Calculated properties

DFT-r2SCAN predicts that Zr2V3Rh in No. 166 has a formation energy relative to the convex hull of 0.0 meV/atom, a cohesive energy (E_coh) of 5.47 eV/atom, a total density of states (TDOS) at EF of 0.48 per eV per atom, a bare Sommerfeld coefficient of 6.84 mJ/(mol K²) and a density ρ of 7.36 g/cm³. DFT-r2SCAN predicts that Cu3MnSe4 in I-42m has a formation energy relative to the convex hull of 42 meV/atom, a cohesive energy (E_coh) of 3.48 eV/atom, a total density of states (TDOS) at EF of 0.68 per eV per atom, a bare Sommerfeld coefficient of 12.80 mJ/(mol K²) and a density ρ of 5.54 g/cm³. r2SCAN+U gives Ba2La2Cu2Fe2O11 in No. 99 a formation energy relative to the convex hull of 77 meV/atom, a total density of states (TDOS) at EF of 0.08 per eV per atom, a bare Sommerfeld coefficient of 3.4 mJ/(mol K²) and a density ρ of 6.60 g/cm³. DFT-r2SCAN predicts that V2WFe in No. 123 has a formation energy relative to the convex hull of 54 meV/atom, a cohesive energy (E_coh) of 5.54 eV/atom, a total density of states (TDOS) at EF of 0.64 per eV per atom, a bare Sommerfeld coefficient of 6.00 mJ/(mol K²), a density ρ of 10.44 g/cm³ and a formation energy with SOC of -0.039 eV/atom. DFT-r2SCAN gives VWRu in No. 129 a formation energy relative to the convex hull of 101 meV/atom, a cohesive energy (E_coh) of 6.43 eV/atom, a total density of states (TDOS) at EF of 0.59 per eV per atom, a bare Sommerfeld coefficient of 4.17 mJ/(mol K²), a density ρ of 12.99 g/cm³ and a formation energy with SOC of -0.111 eV/atom. DFT-r2SCAN predicts that TiPd3Al in No. 63 has a formation energy relative to the convex hull of 0.0 meV/atom, a cohesive energy (E_coh) of 4.88 eV/atom, a total density of states (TDOS) at EF of 0.54 per eV per atom, a bare Sommerfeld coefficient of 6.40 mJ/(mol K²) and a density ρ of 8.82 g/cm³. DFT-r2SCAN predicts that ZrPd6Cu5 in Cmmm has a formation energy relative to the convex hull of 28 meV/atom, a cohesive energy (E_coh) of 4.48 eV/atom, a total density of states (TDOS) at EF of 0.34 per eV per atom, a bare Sommerfeld coefficient of 9.6 mJ/(mol K²) and a density ρ of 10.36 g/cm³. DFT-r2SCAN predicts that Rh3Ir7 in No. 12 has a formation energy relative to the convex hull of 10 meV/atom, a cohesive energy (E_coh) of 6.63 eV/atom, a total density of states (TDOS) at EF of 0.96 per eV per atom, a bare Sommerfeld coefficient of 22.7 mJ/(mol K²), a density ρ of 19.55 g/cm³ and a formation energy with SOC of -0.029 eV/atom. r2SCAN+rVV10 gives Hg2CdTe2Se in No. 36 a formation energy relative to the convex hull of 36 meV/atom, a cohesive energy (E_coh) of 2.07 eV/atom, a total density of states (TDOS) at EF of 0.001 per eV per atom, a bare Sommerfeld coefficient of 0.018 mJ/(mol K²), a density ρ of 7.20 g/cm³ and a formation energy with SOC of -0.322 eV/atom. DFT-r2SCAN predicts that Y6Co2Bi in Immm has a formation energy relative to the convex hull of 59 meV/atom, a cohesive energy (E_coh) of 4.32 eV/atom, a total density of states (TDOS) at EF of 0.55 per eV per atom, a bare Sommerfeld coefficient of 11.61 mJ/(mol K²), a density ρ of 6.04 g/cm³ and a formation energy with SOC of -0.260 eV/atom. DFT-r2SCAN predicts that Y2AgAu2 in No. 127 has a formation energy relative to the convex hull of 26 meV/atom, a cohesive energy (E_coh) of 4.33 eV/atom, a total density of states (TDOS) at EF of 0.70 per eV per atom, a bare Sommerfeld coefficient of 8.30 mJ/(mol K²), a density ρ of 9.86 g/cm³ and a formation energy with SOC of -0.773 eV/atom. DFT-r2SCAN predicts that LaY5Al6 in No. 71 has a formation energy relative to the convex hull of 54 meV/atom, a cohesive energy (E_coh) of 4.26 eV/atom, a total density of states (TDOS) at EF of 0.37 per eV per atom, a bare Sommerfeld coefficient of 10.3 mJ/(mol K²) and a density ρ of 4.29 g/cm³. DFT-r2SCAN predicts that Ti5Ru4Ga in P4/mmm has a formation energy relative to the convex hull of 34 meV/atom, a cohesive energy (E_coh) of 5.89 eV/atom, a total density of states (TDOS) at EF of 0.40 per eV per atom, a bare Sommerfeld coefficient of 9.3 mJ/(mol K²) and a density ρ of 8.11 g/cm³. DFT-r2SCAN gives Rb4PtO4 in No. 87 a formation energy relative to the convex hull of 9 meV/atom, a cohesive energy (E_coh) of 3.44 eV/atom, a total density of states (TDOS) at EF of 0.47 per eV per atom, a bare Sommerfeld coefficient of 9.90 mJ/(mol K²), a density ρ of 5.36 g/cm³ and a formation energy with SOC of -1.224 eV/atom. DFT-r2SCAN gives Sr2LaIrO6 in No. 148 a formation energy relative to the convex hull of 40 meV/atom, a cohesive energy (E_coh) of 5.67 eV/atom, a total density of states (TDOS) at EF of 0.17 per eV per atom, a bare Sommerfeld coefficient of 4.0 mJ/(mol K²), a density ρ of 6.75 g/cm³ and a formation energy with SOC of -2.514 eV/atom. DFT-r2SCAN predicts that Ta4Nb3V in P4/mmm has a formation energy relative to the convex hull of 36 meV/atom, a cohesive energy (E_coh) of 6.97 eV/atom, a total density of states (TDOS) at EF of 1.19 per eV per atom, a bare Sommerfeld coefficient of 22.48 mJ/(mol K²), a density ρ of 12.44 g/cm³ and a formation energy with SOC of 0.003 eV/atom.